DFT results

Within PET-MAD-S 1.6+D3(BJ) (machine-learned potential), TiPt2S2Se4 (No. 8) is found to have a volume of the conventional unit cell (Z = 2) of 370.7 Å³. dicalcium stannate (Ca2SnO4) (No. 55) was studied in DFT-LDA, where its unit cell volume (14 atoms) equals 176.4 Å³ and its volume per atom equals 12.60 Å³. intermetallic Li3InGa (No. 160) was studied in RPBE, where its conventional cell volume (hexagonal axes, Z = 3) equals 271.9 Å³. silver thallium titanium sulfide (Ag3TlTiS4) (No. 215) was studied in DFT (PBEsol), where its volume of the unit cell (9 atoms) equals 221.4 Å³ and its volume per atom equals 24.60 Å³. Within r2SCAN meta-GGA, intermetallic Sr3Zn (No. 123) is found to have a cell volume of 167.7 Å³, a number of atoms in the cell of 4 and a volume per atom of 41.91 Å³. Within Stillinger-Weber (force field), Cd2Zn3S2Se3 (R3m) is found to have a cell volume V (hexagonal axes) of 705.7 Å³ and a number of atoms in the cell of 30. Within r2SCAN meta-GGA, LaNi3Cu2 (P6/mmm) is found to have a unit-cell volume of 86.70 Å³, a number of formula units Z of 1 and a volume per atom of 14.45 Å³. Ba4SnPbO8 (Cmmm) was studied in SevenNet-l3i5 (machine-learned potential), where its volume of the unit cell (28 atoms) equals 498.2 Å³. Pb5SSe3Te (I4mm) was studied in r2SCAN+SOC, where its unit cell volume (20 atoms) equals 607.7 Å³. Within B3LYP, Li2MgPbSe3S (No. 1) is found to have a unit cell volume of 212.1 Å³, a number of atoms in the cell of 8 and a volume per atom of 26.51 Å³. mercury arsenide (HgAs) (No. 166) was studied in r2SCAN+rVV10, where its volume of the conventional unit cell (hexagonal axes) equals 323.5 Å³, its number of atoms in the cell equals 12 and its volume per atom equals 26.96 Å³. Within PET-OMat-S (machine-learned potential), MgAl2Se2S2 (No. 81) is found to have a unit cell volume (Z = 2) of 340.2 Å³.